First-principles data

crystal & symmetry & functional & remark & result \\
\hline
gamma-Fe & - & DFT (r2SCAN) & not the ground state; doubtful & unit cell volume (4 atoms) 48.48 Å³; volume per atom 12.12 Å³ \\
Mo$_5$O$_2$F$_{13}$ & Cmmm, #65 & DFT (r2SCAN) & - & conventional cell volume (40 atoms) 654.8 Å³; volume per atom 16.37 Å³ \\
natisite-type Li$_2$TiGeO$_5$ & - & RPBE & - & unit cell volume (Z = 2) 209.0 Å³ \\
Pd$_4$CuSb & Cmmm, #65 & DFT (r2SCAN) & - & volume of the conventional unit cell 184.1 Å³; number of atoms in the cell 12 \\